We ran r2SCAN on the manganese platinum germanide MnPt$_{6}$Ge (P4/mmm, tetragonal) and found that its hull distance is 52 meV atom⁻¹, its atomization energy per atom is 5.52 eV per atom, its D(E$_{F}$) is 0.67 per eV per atom, its Sommerfeld constant without mass enhancement is 12.72 mJ/(mol K²), its density is 17.84 g/cm³ and its formation enthalpy with spin-orbit coupling is -0.343 eV per atom.
We ran r2SCAN on Nb$_{2}$WMn intermetallic (P4/mmm, tetragonal) and found that its hull distance is 73 meV atom⁻¹, its atomization energy per atom is 5.99 eV per atom, its D(E$_{F}$) is 0.51 per eV per atom, its Sommerfeld constant without mass enhancement is 4.84 mJ/(mol K²), its density is 10.85 g/cm³ and its formation enthalpy with spin-orbit coupling is 0.038 eV per atom.